Simulation summary

formula & space group & theory & electron density of states mass [m_e] & effective density of conduction states at 300 K [per cm³] & distance to the next conduction band of its spin [eV] & hole mass [m_e] & hole density of states mass [m_e] & effective density of valence states at 300 K [per cm³] \\
\hline
AgMnPaS4 & Imma, #74 & r2SCAN & 3.2 & 1.4e+20 & 0.00 & 1.1 & 2.2 & 8.5e+19 \\
RaRuF6 & R-3m & r2SCAN & 14 & 1.3e+21 & 0.00 & 26 & 12 & 1e+21 \\